First-principles data

* W8Al3Ga (space group Immm): PBEsol cell volume 368.3 Å³, number of formula units Z 2